Simulation summary

formula; symmetry; system; theory; remark; result
cubic WCo2; Fd-3m; -; TM; doubtful; energy of formation 0.0 eV/atom
monoclinic NiCo2Se4; -; -; DFT (r2SCAN); -; "mean Bader charge (Ni) 0.58 e; mean Bader charge (Co) 0.57 e; mean Bader charge (Se) -0.43 e"
tetragonal ZrOTe; P4/nmm; point defect F(O); hybrid DFT (HSE06); further charges may be stable; "transition level above valence band (+1/0) 1.25 eV; transition level below conduction band (+1/0) 0.04 eV"
trigonal BiPtGaO6; P-31c; -; DFT (r2SCAN); -; "bulk over shear modulus 1.78; longitudinal sound speed 5.37 km/s; transverse sound speed 3.04 km/s; mean sound speed 3.38 km/s; Debye temperature 446 K; minimum lattice thermal conductivity 1.3 W/(m K)"